Simulation summary

- calcium tin selenide (CaSnSe2) [R-3m, no. 166]: r2SCAN+rVV10 density 4.91 g/cm³, energy above competing phases 73 meV/atom, cohesive energy 4.11 eV/atom
- intermetallic CuZn [C2/m, no. 12]: r²SCAN mean Bader basin volume (Cu) 12.6 Å³, mean Bader basin volume (Zn) 12.4 Å³
- La3AuGeSe7 [P63, no. 173], 600 K: r2SCAN+rVV10 lattice thermal conductivity (a) 0.73 W/(m K), lattice thermal conductivity (b) 0.73 W/(m K), lattice thermal conductivity (c) 1.0 W/(m K)
- Ca4AsNSe [I4mm, no. 107]: r²SCAN electron Frohlich coupling 1.49, electron polaron binding 51 meV, electron polaron mass 0.54 m_e, hole Frohlich coupling 1.75, hole polaron binding 60 meV, hole polaron mass 0.86 m_e
- CaP2O6 [C2/c, no. 15]: G₀W₀@r2SCAN calculated band gap by G0W0 9.47 eV
- copper zinc iron oxide (Cu3ZnFe4O12) [Im-3, no. 204]: r2SCAN+U volume 9.8 Å³/atom
- D019 WIr3 [P63/mmc]: PBEsol energy of formation -0.36 eV/atom
- MgBeSn2P2As2 [P1, no. 1], +3% biaxial strain parallel to (001), zero out-of-plane strain: r²SCAN lowest optical phonon at the zone centre (negative if imaginary) 86.97 cm⁻¹
- cubic antiperovskite Sr3BiN: r2SCAN+rVV10 shifted to the HSE06 gap direct absorption at 589 nm 13 per μm, efficiency of an ideal solar cell 0.5 μm thick by direct absorption 28.0 %
- TlCdFBr2 [P21/m, no. 11], (001) plane strained biaxially by -1%: r2SCAN+rVV10 lowest optical phonon at the zone centre (negative if imaginary) 36.24 cm⁻¹
- barium strontium arsenide (BaSr2As4) [Fdd2, no. 43]: r2SCAN+rVV10 hole mass (along a) 1.2 m_e, hole mass (along c) 1.8 m_e, hole mass (along b) 5.8 m_e
- CaAl2O(BO3)2 [R-3c, no. 167]: r²SCAN bulk modulus 110 GPa
- iron nickel boride (FeNi5B6) [Amm2, no. 38]: PBEsol+DMFT largest lasting moment of a d shell in the paramagnet 0.696 μB, largest instantaneous moment of a d shell 1.813 μB
- lithium strontium silver arsenide (LiSr2AgAs2) [P-6m2, no. 187]: AM05 energy of formation -0.88 eV/atom
- lanthanum yttrium selenide (LaY3Se8) [Cm, no. 8]: PET-OMAD-S+D3(BJ) (machine-learned potential) bulk modulus 59 GPa
- Bi3O3S [R-3]: HSE06 + SOC undoped conductivity over relaxation time (300 K) 47 ×10¹⁸ per Ω m s, undoped conductivity over relaxation time (600 K) 53 ×10¹⁸ per Ω m s, undoped conductivity over relaxation time (900 K) 57 ×10¹⁸ per Ω m s
- intermetallic PdPtAu [P3m1, no. 156]: r²SCAN magnetisation 0.094 T, spin polarisation at Fermi level -37 %
- lithium calcium aluminum fluoride (LiCaAlF6) [P-31c, no. 163], 300 K: r²SCAN median free path (heat carriers) 22 nm, median speed (heat carriers) 3.4 km/s, median lifetime (heat carriers) 4.8 ps
- intermetallic ScMg5Pd2 [Immm, no. 71]: r²SCAN energy of formation -0.34 eV/atom
- RbMnP2O7 [P21/c, no. 14]: HSE06 calculated band gap 3.13 eV
- intermetallic La2Ru3Ga5 [Ibam, no. 72]: r²SCAN resistivity times mean free path along worst axis 31.0 ×10⁻¹⁶ Ω m², spin polarisation of current -3 %
- Rb2HPO4·2H2O [P21/c]: r2SCAN shifted to the HSE06 gap refractive index at long wavelengths 1.51, electronic permittivity 2.28, refractive index at 589 nm 1.52, birefringence at long wavelengths 0.019, birefringence at 589 nm 0.019, Abbe number 82
- zircon-type LaVO4, Si_V: r2SCAN with HSE06 band edges (remark: further charges may be stable) zero phonon line (electron capture at charge 0) 2.99 eV, relaxation energy (electron capture at charge 0) 1.19 eV, mean phonon energy (electron capture at charge 0) 59 meV, lower bound on the Huang Rhys factor (electron capture at charge 0) 20.2, classical barrier to nonradiative capture (electron capture at charge 0) 0.68 eV, emission peak if radiative (electron capture at charge 0) 1.80 eV
- intermetallic Ca2PdPt [P4/mmm, no. 123]: r²SCAN (remark: metallic, and in good metals electrons carry most of the heat) electronic thermal conductivity by Wiedemann Franz at 300 K (PBEsol) 100 W/(m K), bulk over shear modulus 2.67, longitudinal sound speed 3.76 km/s, transverse sound speed 1.88 km/s, mean sound speed 2.11 km/s, Debye temperature 227 K, minimum lattice thermal conductivity 0.55 W/(m K)